DFT results

Y-Ag-Au compound YAgAu$_2$ (Pmmn); DFT-r2SCAN; width of the hyperbolic region: 0.00 eV; ⟨ε$_2$^inter⟩ (800–2500 nm): 41
Sr-Zn-In compound Sr$_2$Zn$_5$In (Cmcm); DFT-r2SCAN; width of the hyperbolic region: 0.00 eV; ⟨ε$_2$^inter⟩ (800–2500 nm): 47
copper scandium selenide CuSc$_6$Se$_5$ (C2/m); DFT-r2SCAN; width of the hyperbolic region: 0.00 eV; ⟨ε$_2$^inter⟩ (800–2500 nm): 23
Mg-Zr-Sn compound Mg$_{14}$ZrSn (P-6m2); DFT-r2SCAN; width of the hyperbolic region: 0.00 eV; ⟨ε$_2$^inter⟩ (800–2500 nm): 73
Fe-Co-Zn compound FeCo$_2$Zn (P4/mmm); DFT-r2SCAN; width of the hyperbolic region: 0.00 eV; ⟨ε$_2$^inter⟩ (800–2500 nm): 35
ordered AgIn$_{0.25}$Ga$_{0.75}$ (Imm2); DFT-r2SCAN; width of the hyperbolic region: 0.00 eV; ⟨ε$_2$^inter⟩ (800–2500 nm): 58
lithium palladium hydride Li$_2$PdH$_5$ (Cmcm); DFT-r2SCAN; width of the hyperbolic region: 3.54 eV; ⟨ε$_2$^inter⟩ (800–2500 nm): 0.45
La2CuAg (Pmn21); DFT-r2SCAN; width of the hyperbolic region: 0.00 eV; ⟨ε$_2$^inter⟩ (800–2500 nm): 48